compound; space group; system; functional; remark; result
YFeNi; Imma, No. 74; -; DFT (r2SCAN); -; net spin moment 0.78 μB/atom
Cs3MgH5 (110); I4/mcm, No. 140; terminated by a half-occupied layer of Cs2H2, with Cs beneath, from the bulk band edges; DFT (r2SCAN); -; surface electron affinity (EA) 0.32 eV
Ti3NbZn2; P4/mmm; -; DFT (r2SCAN); -; "plasma energy ħω_p 2.62 eV; Fermi velocity vF (rms) 2.67 ×10⁵ m/s; bulk resistivity × electron mean free path 20.4 ×10⁻¹⁶ Ω m²; lowest free-carrier plasma energy 1.72 eV; highest plasma frequency ωp in any direction 2.96 eV; best-axis ρλ 16.1 ×10⁻¹⁶ Ω m²"
GaSF; R3m, No. 160; external pressure of 8 GPa; rVV10; -; frequency of the lowest Γ-point optical mode (negative values denote imaginary frequencies) 125.9 cm⁻¹
F-43m CuBr(100) on P-4m2 AlInP2(001) [zincblende (100)], fit 4; -; -; r²SCAN+rVV10 with dielectric-dependent hybrid r²SCAN band edges; this method missed its lab check; "VBO (film − the substrate) 0.00 eV; CBO (film − the substrate) 0.30 eV"
KSrCaYTe4; Imma, No. 74; -; r²SCAN+rVV10; -; "mass density 4.57 g/cm3; decomposition energy (negative if stable) 11 meV/atom; crystal binding energy relative to isolated atoms 4.23 eV atom⁻¹"
BaSrLaTaO6; Cm, No. 8; -3% axial strain in the [001] direction; AM05; -; calculated minimum direct band gap 3.812 eV
Mo8Pd; I4/mmm, No. 139; in the Nb8Pd lattice; DFT (r2SCAN); -; "mean nearest-neighbour (NN) spacing 2.766 Å; average distance from the Mo site to the atoms in its nearest-neighbour shell 2.948 Å"